Calculated properties

crystal; symmetry; functional; remark; result
Pt₂SnSb₂Te; P2₁; r²SCAN; -; magnetic moment per formula unit 0.00 μB
barium iron hafnium oxide (BaFe₂HfO₆); P4/mmm; PBEsol; another spin order may be lower; net moment per formula unit 5.06 μB